crystal, space group, theory, result
CsNaPbCl6, P312, r2SCAN+rVV10, per-atom electron population of the occupied Cs(5p) states 6.0; normalized first moment of the occupied Cs 5p projected density of states about the VBM -5.57 eV; per-atom electron population of the occupied Pb(6s) states 1.3; normalized first moment of the occupied Pb 6s projected density of states about the VBM -7.40 eV; per-atom electron population of the occupied Pb(6p) states 1.6; per-atom electron population of the occupied Cl(3p) states 5.5
Al1 Au3 Sn4 Sr2, "P-4m2, #115", r2SCAN, per-atom electron population of the occupied Sn(5p) states 3.2; Sn 5p-band center vs. EF (occupied states) -3.15 eV
Ag1 Ba2 O3, "Immm, #71", r2SCAN, per-atom electron population of the occupied Ag(4d) states 9.4; normalized first moment of the occupied Ag 4d projected density of states about the VBM -4.72 eV; per-atom electron population of the occupied Ba(5p) states 5.8; normalized first moment of the occupied Ba 5p projected density of states about the VBM -12.08 eV; per-atom electron population of the occupied O(2p) states 5.2; normalized first moment of the occupied O 2p projected density of states about the VBM -2.60 eV
PaSc3Tc3, R3m, r2SCAN, per-atom electron population of the occupied Pa(6d) states 3.5; Pa 6d-band center vs. EF (occupied states) -2.61 eV; per-atom electron population of the occupied Pa(5f) states 1.9; Pa 5f-band center vs. EF (occupied states) -1.47 eV; per-atom electron population of the occupied Sc(3d) states 1.7; Sc 3d-band center vs. EF (occupied states) -1.68 eV
Hf4FeAl, P4/mcc, r2SCAN, per-atom electron population of the occupied Hf(5d) states 3.0; Hf 5d-band center vs. EF (occupied states) -1.65 eV; per-atom electron population of the occupied Fe(3d) states 6.9; Fe 3d-band center vs. EF (occupied states) -1.87 eV; per-atom electron population of the occupied Al(3p) states 2.5; Al 3p-band center vs. EF (occupied states) -2.37 eV
Ag1 Ba2 Te4, "P-4m2, #115", r2SCAN+rVV10, per-atom electron population of the occupied Te(5p) states 4.8; Te 5p-band center vs. EF (occupied states) -2.01 eV
Cd2 Np1 Se6 Tl3, "C2/m, #12", r2SCAN+rVV10, per-atom electron population of the occupied Np(5f) states 4.0; per-atom electron population of the occupied Se(4p) states 4.6
Fr1 Te2 Yb1, "R-3m, #166", r2SCAN+rVV10, per-atom electron population of the occupied Yb(5d) states 1.9; per-atom electron population of the occupied Yb(4f) states 13.4; Yb 4f-band center vs. EF (occupied states) -1.21 eV; per-atom electron population of the occupied Te(5s) states 1.7; Te 5s-band center vs. EF (occupied states) -10.02 eV; per-atom electron population of the occupied Te(5p) states 4.7